First-principles data

- FeAuSb4 [No. 14]: MACE-MPA-0 (machine-learned potential) formation energy -0.03 eV/atom
- MnPt2Ni4 [No. 12]: hybrid DFT (HSE06) (remark: doubtful: it includes the strain energy of another functional's geometry) formation energy -0.27 eV/atom
- Al5P2Sb3 [No. 119]: DFT (PBEsol) formation energy -0.24 eV/atom
- LaYAu4 [No. 123]: MACE-MPA-0 (machine-learned potential) formation energy -0.81 eV/atom
- Fe2PdPt3 [No. 70]: DFT (r2SCAN) formation energy -0.25 eV/atom
- C18H22CuN4O6 [No. 2]: r2SCAN+rVV10 formation energy -0.32 eV/atom
- BaCrPuN4 [No. 2]: DFT (r2SCAN) formation energy -1.04 eV/atom
- Fr2RbHg2F7 [No. 139]: DFT (r2SCAN) formation energy -2.28 eV/atom
- Sr2Pd4Sb3As [No. 115]: DFT (r2SCAN) formation energy -0.83 eV/atom
- Cd8SeTe7 [P-4m2]: r2SCAN+D3(BJ)-ATM formation energy -0.56 eV/atom
- TiPdSi [No. 129]: MS-PBEl formation energy -0.47 eV/atom
- Pd3GeSi2 [No. 14]: DFT (r2SCAN) formation energy -0.48 eV/atom